{"formula": "chalcopyrite GaAgTe₂", "case": "Te(Ga) center", "xc": "HSE06", "ZPL energy for hole capture by the -1 charge state [eV]": 0.65, "Franck–Condon shift for hole capture at charge -1 [eV]": 0.24, "peak photon energy emitted if hole capture by the -1 charge state is radiative [eV]": 0.40, "luminescence band width at room temperature for capture of a hole by the defect with charge -1 [eV]": 0.27}
{"formula": "wurtzite AlN", "sg": "P63mc", "case": "H on N's site", "xc": "r2SCAN with HSE06 band edges", "ZPL energy for hole capture by the 0 charge state [eV]": 3.09, "Franck–Condon shift for hole capture at charge 0 [eV]": 1.61, "peak photon energy emitted if hole capture by the 0 charge state is radiative [eV]": 1.49, "luminescence band width at room temperature for capture of a hole by the defect with charge 0 [eV]": 0.79}
{"formula": "tetragonal HfO₂", "case": "V(O) center", "xc": "r2SCAN with HSE06 band edges", "remark": "further charges may be stable", "ZPL energy for hole capture by the 0 charge state [eV]": 4.50, "Franck–Condon shift for hole capture at charge 0 [eV]": 1.24, "mean phonon energy of the q → q + 1 hole-capture transition with q = 0 [meV]": 45, "lower bound on the Huang–Rhys factor S for hole capture in charge state 0": 27.5, "peak photon energy emitted if hole capture by the 0 charge state is radiative [eV]": 3.26}
{"formula": "monoclinic Zn₂HgTe₃", "sg": "Cc", "case": "V(Te) center, site 4a at 0.14 0.09 0.39", "xc": "r2SCAN+rVV10 with HSE06 band edges", "ZPL of the conduction-band-to-defect transition (initial charge state -1) [eV]": 0.77, "relaxation energy for electron capture in charge state -1 [eV]": 0.77, "⟨ħω⟩ (e⁻ capture, initial q = -1) [meV]": 8, "lower bound to the Huang-Rhys S factor for electron capture at a centre in charge state -1": 101.3, "classical electron capture barrier ΔEb (initial charge -1) [eV]": 0.00}
{"formula": "rhombohedral LiSbF₆", "sg": "R3̄", "case": "Liᵢ center", "xc": "r2SCAN with HSE06 band edges", "remark": "further charges may be stable", "ZPL energy for hole capture by the 0 charge state [eV]": 6.48, "Franck–Condon shift for hole capture at charge 0 [eV]": 2.01, "mean phonon energy of the q → q + 1 hole-capture transition with q = 0 [meV]": 62, "lower bound on the Huang–Rhys factor S for hole capture in charge state 0": 32.4, "classical hole capture barrier (q = 0) [eV]": 2.47, "peak photon energy emitted if hole capture by the 0 charge state is radiative [eV]": 4.46}
{"formula": "orthorhombic ordered W₀.₅Mo₀.₅Se₂", "sg": "Cmm2", "case": "Moᵢ center", "xc": "r2SCAN+rVV10 with HSE06 band edges", "ZPL energy for hole capture by the 0 charge state [eV]": 1.01, "Franck–Condon shift for hole capture at charge 0 [eV]": 0.19, "peak photon energy emitted if hole capture by the 0 charge state is radiative [eV]": 0.82, "luminescence band width at room temperature for capture of a hole by the defect with charge 0 [eV]": 0.24}
{"formula": "hexagonal CuLa₃SiSe₇", "sg": "P6₃", "case": "Cr(Cu) center", "xc": "r2SCAN+rVV10 with HSE06 band edges", "ZPL of the conduction-band-to-defect transition (initial charge state +2) [eV]": 1.31, "relaxation energy for electron capture in charge state +2 [eV]": 0.48, "⟨ħω⟩ (e⁻ capture, initial q = +2) [meV]": 16, "lower bound to the Huang-Rhys S factor for electron capture at a centre in charge state +2": 30.4, "classical electron capture barrier ΔEb (initial charge +2) [eV]": 0.35, "photoluminescence peak energy for radiative recombination of a conduction-band electron with the defect in charge state +2 [eV]": 0.83}
{"formula": "monoclinic Y₃LaO₆", "sg": "C2", "case": "Oᵢ center", "xc": "r2SCAN with HSE06 band edges", "remark": "further charges may be stable", "ZPL of the conduction-band-to-defect transition (initial charge state 0) [eV]": 3.29, "relaxation energy for electron capture in charge state 0 [eV]": 3.52}
{"formula": "SrAgAsO4", "sg": "Cmcm", "case": "Mo on As's site", "xc": "r2SCAN with HSE06 band edges", "remark": "further charges may be stable", "ZPL energy for hole capture by the 0 charge state [eV]": 2.60, "Franck–Condon shift for hole capture at charge 0 [eV]": 0.82, "mean phonon energy of the q → q + 1 hole-capture transition with q = 0 [meV]": 75, "lower bound on the Huang–Rhys factor S for hole capture in charge state 0": 11.0, "classical hole capture barrier (q = 0) [eV]": 0.96, "peak photon energy emitted if hole capture by the 0 charge state is radiative [eV]": 1.78}
{"formula": "rhombohedral ZrZnBi₂O₆", "sg": "R3", "case": "V(O) center, site 9b at 0.1 0.73 0.28", "xc": "r2SCAN with HSE06 band edges", "remark": "further charges may be stable", "ZPL energy for hole capture by the 0 charge state [eV]": 2.49, "Franck–Condon shift for hole capture at charge 0 [eV]": 0.83, "mean phonon energy of the q → q + 1 hole-capture transition with q = 0 [meV]": 40, "classical hole capture barrier (q = 0) [eV]": 0.84, "peak photon energy emitted if hole capture by the 0 charge state is radiative [eV]": 1.66, "luminescence band width at room temperature for capture of a hole by the defect with charge 0 [eV]": 0.53}
{"formula": "tetragonal ordered MgTe₀.₂₅Se₀.₅S₀.₂₅", "sg": "P4̄m2", "case": "V(Te) center", "xc": "r2SCAN+rVV10 with HSE06 band edges", "ZPL of the conduction-band-to-defect transition (initial charge state +1) [eV]": 1.66, "relaxation energy for electron capture in charge state +1 [eV]": 0.90, "⟨ħω⟩ (e⁻ capture, initial q = +1) [meV]": 21, "lower bound to the Huang-Rhys S factor for electron capture at a centre in charge state +1": 43.2, "classical electron capture barrier ΔEb (initial charge +1) [eV]": 0.16, "photoluminescence peak energy for radiative recombination of a conduction-band electron with the defect in charge state +1 [eV]": 0.76}
{"formula": "Si2(CN2)N2", "sg": "Aea2", "case": "interstitial Ta", "xc": "HSE06", "ZPL of the conduction-band-to-defect transition (initial charge state 0) [eV]": 3.01, "relaxation energy for electron capture in charge state 0 [eV]": 1.11, "⟨ħω⟩ (e⁻ capture, initial q = 0) [meV]": 89, "lower bound to the Huang-Rhys S factor for electron capture at a centre in charge state 0": 12.4, "classical electron capture barrier ΔEb (initial charge 0) [eV]": 0.82, "photoluminescence peak energy for radiative recombination of a conduction-band electron with the defect in charge state 0 [eV]": 1.91}
{"formula": "lithium niobate-type TiMgO₃", "case": "Gd(Mg) center", "xc": "r2SCAN with HSE06 band edges", "remark": "further charges may be stable", "ZPL energy for hole capture by the 0 charge state [eV]": 4.44, "Franck–Condon shift for hole capture at charge 0 [eV]": 0.82, "mean phonon energy of the q → q + 1 hole-capture transition with q = 0 [meV]": 84, "lower bound on the Huang–Rhys factor S for hole capture in charge state 0": 9.8, "classical hole capture barrier (q = 0) [eV]": 3.98, "peak photon energy emitted if hole capture by the 0 charge state is radiative [eV]": 3.62}
{"formula": "Ba3SiO5", "sg": "I4/mcm", "case": "N on O's site, site 16l at 0.13 0.63 0.34", "xc": "r2SCAN with HSE06 band edges", "ZPL of the conduction-band-to-defect transition (initial charge state 0) [eV]": 3.51, "relaxation energy for electron capture in charge state 0 [eV]": 1.07, "⟨ħω⟩ (e⁻ capture, initial q = 0) [meV]": 61, "lower bound to the Huang-Rhys S factor for electron capture at a centre in charge state 0": 17.6, "classical electron capture barrier ΔEb (initial charge 0) [eV]": 1.40, "photoluminescence peak energy for radiative recombination of a conduction-band electron with the defect in charge state 0 [eV]": 2.45}
{"formula": "monoclinic HgMg₂Te₃", "sg": "Cc", "case": "Te(Hg) center", "xc": "r2SCAN+rVV10 with HSE06 band edges", "ZPL of the conduction-band-to-defect transition (initial charge state +1) [eV]": 1.45, "relaxation energy for electron capture in charge state +1 [eV]": 0.52, "⟨ħω⟩ (e⁻ capture, initial q = +1) [meV]": 17, "classical electron capture barrier ΔEb (initial charge +1) [eV]": 0.42, "photoluminescence peak energy for radiative recombination of a conduction-band electron with the defect in charge state +1 [eV]": 0.93, "luminescence band width at room temperature for capture of an electron by the defect with charge +1 [eV]": 0.39}
{"formula": "guanajuatite (Bi₂Se₃)", "case": "Nd(Bi) center, site 4c at 0.01 0.25 0.17", "xc": "r2SCAN+rVV10 with HSE06 band edges", "ZPL energy for hole capture by the +1 charge state [eV]": 0.90, "Franck–Condon shift for hole capture at charge +1 [eV]": 0.72, "mean phonon energy of the q → q + 1 hole-capture transition with q = +1 [meV]": 3, "lower bound on the Huang–Rhys factor S for hole capture in charge state +1": 241.4, "classical hole capture barrier (q = +1) [eV]": 0.01}
{"formula": "monoclinic Ba₃Bi₂P₄O₁₆", "sg": "C2/c", "case": "F(O) center, site 8f at 0.07 0.09 0.05", "xc": "r2SCAN with HSE06 band edges", "ZPL energy for hole capture by the 0 charge state [eV]": 3.90, "Franck–Condon shift for hole capture at charge 0 [eV]": 1.55, "mean phonon energy of the q → q + 1 hole-capture transition with q = 0 [meV]": 48, "lower bound on the Huang–Rhys factor S for hole capture in charge state 0": 32.3, "classical hole capture barrier (q = 0) [eV]": 0.89, "peak photon energy emitted if hole capture by the 0 charge state is radiative [eV]": 2.35}
{"formula": "triclinic DyPSe₃S", "sg": "P1̄", "case": "Hᵢ center", "xc": "r2SCAN+rVV10 with HSE06 band edges", "remark": "further charges may be stable", "ZPL energy for hole capture by the -1 charge state [eV]": 1.48, "Franck–Condon shift for hole capture at charge -1 [eV]": 0.64, "peak photon energy emitted if hole capture by the -1 charge state is radiative [eV]": 0.84, "luminescence band width at room temperature for capture of a hole by the defect with charge -1 [eV]": 0.44}
{"formula": "Mg6TiO8", "sg": "Fm-3m", "case": "interstitial H", "xc": "r2SCAN with HSE06 band edges", "ZPL energy for hole capture by the 0 charge state [eV]": 4.60, "Franck–Condon shift for hole capture at charge 0 [eV]": 0.91, "mean phonon energy of the q → q + 1 hole-capture transition with q = 0 [meV]": 74, "lower bound on the Huang–Rhys factor S for hole capture in charge state 0": 12.3, "classical hole capture barrier (q = 0) [eV]": 3.76, "peak photon energy emitted if hole capture by the 0 charge state is radiative [eV]": 3.70}
{"formula": "orthorhombic perovskite InLaO₃", "case": "Mg(La) center", "xc": "r2SCAN with HSE06 band edges", "ZPL of the conduction-band-to-defect transition (initial charge state 0) [eV]": 3.54, "relaxation energy for electron capture in charge state 0 [eV]": 1.21, "⟨ħω⟩ (e⁻ capture, initial q = 0) [meV]": 46, "lower bound to the Huang-Rhys S factor for electron capture at a centre in charge state 0": 26.1, "classical electron capture barrier ΔEb (initial charge 0) [eV]": 1.12, "photoluminescence peak energy for radiative recombination of a conduction-band electron with the defect in charge state 0 [eV]": 2.33}
{"formula": "rhombohedral ordered Cd₀.₈Zn₀.₂Se", "sg": "R3m", "case": "Se(Zn) center", "xc": "r2SCAN+rVV10 with HSE06 band edges", "ZPL of the conduction-band-to-defect transition (initial charge state +1) [eV]": 1.28, "relaxation energy for electron capture in charge state +1 [eV]": 0.53, "⟨ħω⟩ (e⁻ capture, initial q = +1) [meV]": 18, "lower bound to the Huang-Rhys S factor for electron capture at a centre in charge state +1": 29.8, "classical electron capture barrier ΔEb (initial charge +1) [eV]": 0.26, "photoluminescence peak energy for radiative recombination of a conduction-band electron with the defect in charge state +1 [eV]": 0.75}
{"formula": "cubic AlLi₃N₂", "sg": "Ia3̄", "case": "C(N) center, site 24d at 0.22 0 0.25", "xc": "r2SCAN with HSE06 band edges", "ZPL energy for hole capture by the -1 charge state [eV]": 2.10, "Franck–Condon shift for hole capture at charge -1 [eV]": 0.59, "mean phonon energy of the q → q + 1 hole-capture transition with q = -1 [meV]": 82, "lower bound on the Huang–Rhys factor S for hole capture in charge state -1": 7.2, "classical hole capture barrier (q = -1) [eV]": 0.97, "peak photon energy emitted if hole capture by the -1 charge state is radiative [eV]": 1.51}
{"formula": "cubic InYF₆", "sg": "Fm3̄m", "case": "Mg(Y) center", "xc": "r2SCAN with HSE06 band edges", "remark": "further charges may be stable", "ZPL of the conduction-band-to-defect transition (initial charge state 0) [eV]": 5.05, "relaxation energy for electron capture in charge state 0 [eV]": 2.07, "⟨ħω⟩ (e⁻ capture, initial q = 0) [meV]": 38, "lower bound to the Huang-Rhys S factor for electron capture at a centre in charge state 0": 54.3, "classical electron capture barrier ΔEb (initial charge 0) [eV]": 1.07, "photoluminescence peak energy for radiative recombination of a conduction-band electron with the defect in charge state 0 [eV]": 2.98}
{"formula": "CaZn(CO3)2", "sg": "R-3", "case": "Zn vacancy", "xc": "r2SCAN with HSE06 band edges", "remark": "further charges may be stable", "ZPL of the conduction-band-to-defect transition (initial charge state -1) [eV]": 4.05, "relaxation energy for electron capture in charge state -1 [eV]": 1.35, "⟨ħω⟩ (e⁻ capture, initial q = -1) [meV]": 95, "classical electron capture barrier ΔEb (initial charge -1) [eV]": 1.35, "photoluminescence peak energy for radiative recombination of a conduction-band electron with the defect in charge state -1 [eV]": 2.70, "luminescence band width at room temperature for capture of an electron by the defect with charge -1 [eV]": 0.87}
{"formula": "monoclinic MgCu₂SiTeSe₃", "sg": "Cm", "case": "Al(Mg) center", "xc": "r2SCAN with HSE06 band edges", "ZPL energy for hole capture by the 0 charge state [eV]": 1.51, "Franck–Condon shift for hole capture at charge 0 [eV]": 0.19, "mean phonon energy of the q → q + 1 hole-capture transition with q = 0 [meV]": 27, "lower bound on the Huang–Rhys factor S for hole capture in charge state 0": 7.3, "classical hole capture barrier (q = 0) [eV]": 2.22, "peak photon energy emitted if hole capture by the 0 charge state is radiative [eV]": 1.31}
{"formula": "monoclinic CdAg₂SiSe₂S₂", "sg": "C2", "case": "F(S) center", "xc": "r2SCAN with HSE06 band edges", "ZPL energy for hole capture by the -1 charge state [eV]": 1.12, "Franck–Condon shift for hole capture at charge -1 [eV]": 0.28, "mean phonon energy of the q → q + 1 hole-capture transition with q = -1 [meV]": 26, "lower bound on the Huang–Rhys factor S for hole capture in charge state -1": 10.9, "classical hole capture barrier (q = -1) [eV]": 0.62, "peak photon energy emitted if hole capture by the -1 charge state is radiative [eV]": 0.84}
{"formula": "wurtz-stannite ZnCu₂SiS₄", "case": "P(Si) center", "xc": "r2SCAN with HSE06 band edges", "ZPL energy for hole capture by the 0 charge state [eV]": 1.49, "Franck–Condon shift for hole capture at charge 0 [eV]": 0.50, "mean phonon energy of the q → q + 1 hole-capture transition with q = 0 [meV]": 33, "lower bound on the Huang–Rhys factor S for hole capture in charge state 0": 14.9, "classical hole capture barrier (q = 0) [eV]": 0.50, "peak photon energy emitted if hole capture by the 0 charge state is radiative [eV]": 0.99}
{"formula": "wurtzite ZnS", "sg": "P6₃mc", "case": "P(S) center", "xc": "r2SCAN with HSE06 band edges", "ZPL of the conduction-band-to-defect transition (initial charge state 0) [eV]": 2.48, "relaxation energy for electron capture in charge state 0 [eV]": 0.25, "⟨ħω⟩ (e⁻ capture, initial q = 0) [meV]": 33, "lower bound to the Huang-Rhys S factor for electron capture at a centre in charge state 0": 7.5, "classical electron capture barrier ΔEb (initial charge 0) [eV]": 5.01, "photoluminescence peak energy for radiative recombination of a conduction-band electron with the defect in charge state 0 [eV]": 2.24}
{"formula": "trigonal V₂MgAg₂BaO₈", "sg": "P3̄", "case": "Hᵢ center", "xc": "r2SCAN with HSE06 band edges", "ZPL energy for hole capture by the 0 charge state [eV]": 2.95, "Franck–Condon shift for hole capture at charge 0 [eV]": 0.96, "mean phonon energy of the q → q + 1 hole-capture transition with q = 0 [meV]": 68, "lower bound on the Huang–Rhys factor S for hole capture in charge state 0": 14.0, "classical hole capture barrier (q = 0) [eV]": 1.04, "peak photon energy emitted if hole capture by the 0 charge state is radiative [eV]": 1.99}
{"formula": "monoclinic NbInO₄", "sg": "C2/m", "case": "Hᵢ center", "xc": "r2SCAN with HSE06 band edges", "remark": "further charges may be stable", "ZPL energy for hole capture by the 0 charge state [eV]": 4.08, "Franck–Condon shift for hole capture at charge 0 [eV]": 0.70, "mean phonon energy of the q → q + 1 hole-capture transition with q = 0 [meV]": 94, "lower bound on the Huang–Rhys factor S for hole capture in charge state 0": 7.4, "classical hole capture barrier (q = 0) [eV]": 4.12, "peak photon energy emitted if hole capture by the 0 charge state is radiative [eV]": 3.39}
{"formula": "monoclinic Al₂Cs₃Sb₃", "sg": "P2₁/m", "case": "Al(Sb) center, site 2e at 0.32 0.25 0.46", "xc": "r2SCAN+rVV10 with HSE06 band edges", "ZPL of the conduction-band-to-defect transition (initial charge state +1) [eV]": 0.80, "relaxation energy for electron capture in charge state +1 [eV]": 0.43, "⟨ħω⟩ (e⁻ capture, initial q = +1) [meV]": 18, "lower bound to the Huang-Rhys S factor for electron capture at a centre in charge state +1": 23.5, "classical electron capture barrier ΔEb (initial charge +1) [eV]": 0.08, "photoluminescence peak energy for radiative recombination of a conduction-band electron with the defect in charge state +1 [eV]": 0.36}
{"formula": "triclinic RuSi₄P₄", "sg": "P1", "case": "S(P) center, site 1a at 0.16 0.02 0.32", "xc": "r2SCAN with HSE06 band edges", "remark": "further charges may be stable", "ZPL energy for hole capture by the -1 charge state [eV]": 1.83, "Franck–Condon shift for hole capture at charge -1 [eV]": 0.33, "mean phonon energy of the q → q + 1 hole-capture transition with q = -1 [meV]": 41, "lower bound on the Huang–Rhys factor S for hole capture in charge state -1": 8.0, "classical hole capture barrier (q = -1) [eV]": 1.72, "peak photon energy emitted if hole capture by the -1 charge state is radiative [eV]": 1.50}